Computed values

At the r2SCAN+rVV10 level, ordered Hg$_{0.2}$Cd$_{0.8}$Te (I$\bar{4}$m2, No. 119) shows a volume of 34.6 Å³/atom.